DFT results

## Y₂IrAuAl₄ in Amm2
DFT-r2SCAN results
unscreened plasma energy of the conduction electrons: 3.74 eV
minimum Drude plasma frequency over polarization directions: 2.55 eV
energy of the lowest plasmon mode: 15.29 eV
negative of the ratio of the real to the imaginary part of the permittivity at 633 nm: 0.03
solar absorptance α_s (opaque): 46 %
VLT (10 nm film): 24 %

## La₂YTe₄ in Imma
r²SCAN+rVV10 results
DOS at E_F with SOC: 0.34 per eV per atom

## KF4 in P4/mbm
DFT-HSE06 results
theoretical smallest direct band-gap energy E_g,dir: 4.03 eV
theoretical band gap including spin-orbit coupling: 4.03 eV

## Ta₆PtGa in Pm3̄
DFT-r2SCAN results
theoretical band gap E_g: 0.00 eV